Computed values

compound & symmetry & theory & hole mass (harmonic mean over directions) [m_e] \\
\hline
ScNbO4 & I41/amd & WC & 1.377 \\